Formula  Space group  Functional  Result
Mn2NiCu  Fm-3m  DFT (r2SCAN)  unit cell volume 204.5 Å³; number of formula units Z 4; volume per atom 12.78 Å³
LaY(PO4)2  P-3m1  DFT (r2SCAN)  cell volume (Z = 1) 172.1 Å³